Simulation summary

| crystal | symmetry | system | functional | κ_lat [W/(m K)] | κL (isotopically pure) [W/(m K)] | lattice thermal conductivity κL for 100 nm grains [W/(m K)] | phononic thermal diffusivity [mm²/s] | CV/V [MJ/(m³ K)] | heat-capacity-weighted relative anharmonic linewidth (% of phonon frequency) |
|---|---|---|---|---|---|---|---|---|---|
| CaCuVTe3 | P21/m | at 300 K | r2SCAN+rVV10 | 1.1 | 1.2 | 0.93 | 0.72 | 1.59 | 4.1 |
| CsHoZnSe3 | Cmcm, No. 63 | at a temperature of 600 K | r2SCAN+rVV10 | 0.78 | 0.78 | 0.68 | 0.55 | 1.40 | 4.4 |